* Rb₂Mg₅As₄ (space group No. 63), Li_Mg, Wyckoff 4c, x = 0, y = 0.01, z = 0.25, in the chemical potential limit that most favors the defect: r2SCAN+rVV10 with HSE06 band edges (remark: further charges may be stable) formation energy with Fermi level in mid gap 0.27 eV